DFT results

## La$_2$Ti$_2$GeO$_9$ in C2/m
HISS results
volume: 12.6 Å³ per atom

## BiZn2SbO6 in R3
DFT-HSE06 results
calculated least direct gap: 3.94 eV
calculated band gap with spin-orbit coupling: 3.34 eV
calculated least direct gap with spin-orbit coupling: 3.71 eV

## Fm-3m PbSe(100) on P63/mmc MoTe2(0001), fit 2
r²SCAN+rVV10 with HSE06 band edges results
valence offset (film less substrate): 0.487 eV
conduction offset (film less substrate): -0.411 eV

## ferrous pyrophosphate in P2$_1$/c
PBEsol+DMFT results
largest lasting moment of a d shell in the paramagnet: 3.876 μB
largest instantaneous moment of a d shell: 3.892 μB

## HgGa$_2$Se$_2$ in R$\bar{3}$m, p-type transport
r²SCAN+SOC results
highest power factor over relaxation time (with a coefficient of at least 100 microvolt per K, 900 K): 41 ×10¹⁰ W/(m K² s)

## Os (0001)/LiGaO$_2$ (010)
r²SCAN+rVV10 with HSE06 band edges results
electron barrier: 1.90 eV

## Sn3PbS8 in R-3
PET-OMat-S (machine-learned potential) results
shear modulus (Hill average): 8.87 GPa
Young's modulus (Hill average): 24.74 GPa
highest zone-centre vibration of the computed cell: 456.6 cm⁻¹
Poisson's ratio (Hill average): 0.395
longitudinal speed of sound in a polycrystal: 3.486 km/s
transverse speed of sound in a polycrystal: 1.455 km/s

## Pd$_6$Pt$_2$Bi in C2/m
DFT-r2SCAN results
field gradient Vzz (Bi): -8.73 ×10²¹ V/m²
field gradient's asymmetry (Bi): 0.41
quadrupole coupling size (Bi): 89.0 MHz
highest NQR line (Bi): 14.6 MHz

## wurtz-stannite Cu$_2$MgSiS$_4$, p-type transport
r²SCAN+SOC results
highest power factor over relaxation time (300 K): 7.9 ×10¹⁰ W/(m K² s)
highest power factor over relaxation time (600 K): 24 ×10¹⁰ W/(m K² s)
highest power factor over relaxation time (900 K): 35 ×10¹⁰ W/(m K² s)

## V$_5$WN$_6$ in P$\bar{6}$2m
DFT-HSE06 results
remark: doubtful: it includes the strain energy of another functional's geometry
formation energy: -1.21 eV per atom

## alpha-pentalithium gallate
DFT-r2SCAN results
electron density of states mass: 0.56 m_e
effective density of conduction states at 300 K: 1.1e+19 per cm³
distance to the next conduction band: 1.23 eV
hole mass: 4.3 m_e
hole density of states mass: 9.2 m_e
effective density of valence states at 300 K: 7e+20 per cm³

## BeCu4Er in R3m, #160
DFT-r2SCAN results
shear modulus: 54 GPa
Young's modulus: 142 GPa